Simulation summary

## Ti10CsGe10Sb10 (I4/mmm, tetragonal)
r2SCAN+rVV10 results
total spin moment: 0.00 μB/formula unit

## Ag3As2 (P-1, triclinic)
r2SCAN+rVV10 results
net moment: 0.00 μB/formula unit

## AlMoGe (Cmcm, orthorhombic)
r²SCAN results
M_tot per f.u.: 0.00 μ_B

## La3Rh (Pnma)
r²SCAN results
total magnetic moment per formula unit: 0.61 μB

## tantalum tetratelluride (P4/ncc, tetragonal)
r²SCAN results
magnetic moment per formula unit: 0.00 μB

## SnEuN2 (P3m1, trigonal)
HSEsol results
remark: another spin order may be lower
total spin moment: 6.70 μB per formula unit

## AlAgP2Se6 (C2, monoclinic)
r2SCAN+rVV10 results
M_tot per f.u.: 0.00 μ_B

## manganese(III) oxide (Pbca, orthorhombic)
r2SCANh results
remark: in its own antiferromagnetic order
magnetic moment: 0.00 μB per formula unit

## Co2ZnO5 (C2/m, monoclinic)
PBEsol results
total spin moment: 0.00 μB/formula unit

## BiSb3Te3 (R-3m)
r2SCAN+rVV10 results
net moment: 0.00 μB/formula unit

## KAl2GeAs (P2/m)
r2SCAN+rVV10 results
magnetic moment: 0.00 μB per formula unit

## Ti5ScN6 (C2/m, monoclinic)
r²SCAN results
magnetic moment per formula unit: 0.00 μB

## MnO2 (Pnnm)
WC results
net magnetisation: 0.00 μB per formula unit

## Hf8Lu3La5O28 (Pm, monoclinic)
r2SCANh results
total magnetic moment per formula unit: 0.00 μB

## Ni2CoFe2 (I4mm, tetragonal)
PBEsol results
remark: another spin order may be lower
total magnetic moment: 8.16 μB per formula unit

## AsN9 (P2_1/c, monoclinic)
r²SCAN results
net magnetisation: 0.00 μB per formula unit

## Th3O4Te2 (I4/mmm, tetragonal)
r2SCAN+rVV10 results
total spin moment per formula unit: 0.00 μB

## CdHgFe2 (Fm-3m, cubic)
PBEsol results
remark: not the ground state
magnetic moment: 0.00 μB/formula unit

## Zn2Rh2U (I4/mmm, tetragonal)
r²SCAN results
remark: the magnetic order is undecided
magnetic moment per formula unit: 0.00 μB

## In5FeY (P4/mmm, tetragonal)
HSE06 results
M_tot per f.u.: 0.00 μ_B

## Zn3Mn (Pm-3m, cubic)
PBEsol results
remark: not the ground state
total magnetic moment: 2.4 μB/formula unit

## selenium disulfide (R-3m, rhombohedral)
rev-vdW-DF2 results
net moment per formula unit: 0.00 μB

## BaYSn (P4/nmm)
r²SCAN results
net moment: 0.00 μB/formula unit

## Mg9S8Cl14 (P-1, triclinic)
r²SCAN results
total magnetic moment: 0.00 μB/formula unit